DFT-r2SCAN predicts that LiZnGe (space group P-6m2, hexagonal) has an energy above hull of 0.0 meV/atom, a cohesive energy of 2.58 eV/atom, a states at Fermi level of 0.16 per eV per atom, an unenhanced Sommerfeld coefficient of 1.11 mJ/(mol K²) and a density of 4.99 g/cm³.
DFT-r2SCAN predicts that Sc4Pt2AgAu (space group R-3m, rhombohedral) has an energy above hull of 12 meV/atom, a cohesive energy of 5.17 eV/atom, a states at Fermi level of 0.65 per eV per atom, an unenhanced Sommerfeld coefficient of 12.32 mJ/(mol K²), a density of 9.78 g/cm³ and a formation energy with spin-orbit coupling of -0.953 eV/atom.
DFT-r2SCAN predicts that ZrTi2Co2 (space group I4/mmm, tetragonal) has an energy above hull of 166 meV/atom, a cohesive energy of 5.06 eV/atom, a states at Fermi level of 0.68 per eV per atom, an unenhanced Sommerfeld coefficient of 8.05 mJ/(mol K²) and a density of 6.47 g/cm³.
DFT-r2SCAN gives Ni7GeSb2 (space group I4/mmm, tetragonal) an energy above hull of 78 meV/atom, a cohesive energy of 4.28 eV/atom, a states at Fermi level of 0.29 per eV per atom, an unenhanced Sommerfeld coefficient of 6.9 mJ/(mol K²), a density of 8.82 g/cm³ and a formation energy with spin-orbit coupling of -0.120 eV/atom.
DFT-r2SCAN gives ZrTaGa (space group Fmmm, orthorhombic) an energy above hull of 51 meV/atom, a cohesive energy of 5.93 eV/atom, a states at Fermi level of 0.42 per eV per atom, an unenhanced Sommerfeld coefficient of 2.97 mJ/(mol K²), a density of 10.36 g/cm³ and a formation energy with spin-orbit coupling of -0.435 eV/atom.
DFT-r2SCAN gives TiMo4 (space group R-3m, rhombohedral) an energy above hull of 0.0 meV/atom, a cohesive energy of 5.58 eV/atom, a states at Fermi level of 0.46 per eV per atom, an unenhanced Sommerfeld coefficient of 5.40 mJ/(mol K²) and a density of 9.19 g/cm³.
DFT-r2SCAN gives Ti6Co5Cu (space group Immm, orthorhombic) an energy above hull of 27 meV/atom, a cohesive energy of 4.97 eV/atom, a states at Fermi level of 0.64 per eV per atom, an unenhanced Sommerfeld coefficient of 18.0 mJ/(mol K²) and a density of 6.60 g/cm³.
DFT-r2SCAN predicts that Sr2PdSn6 (space group P-3m1, trigonal) has an energy above hull of 46 meV/atom, a cohesive energy of 3.51 eV/atom, a states at Fermi level of 0.37 per eV per atom, an unenhanced Sommerfeld coefficient of 7.74 mJ/(mol K²), a density of 6.80 g/cm³ and a formation energy with spin-orbit coupling of -0.481 eV/atom.